Calculated properties

| Formula | Symmetry | Case | Functional | V/N [Å3/atom] |
|---|---|---|---|---|
| MgNi intermetallic | Fd-3m, #227 | - | r2SCAN | 14.8 |
| MgPd12Pt3 | P4/mmm | - | r2SCAN | 15.0 |
| indium magnesium antimonide InMgSb | R3m, #160 | (0001)-plane biaxial strain: -3.6% | PET-OMat-S (machine-learned potential) | 27.7 |
| strontium calcium platinum silicide Sr2CaPt7Si2 | R-3m, #166 | - | r2SCAN | 18.7 |